Ca2FeTaO6 (P4/mmm) by PET-OMat-S (machine-learned potential) → conventional cell volume 125.5 Å³, number of atoms in the cell 10, volume per atom 12.55 Å³